DFT results

HSE06 + spin-orbit coupling gives Ge₅As₂Te₈ (space group P-3m1, trigonal) an electron effective mass m* of 0.55 m_e.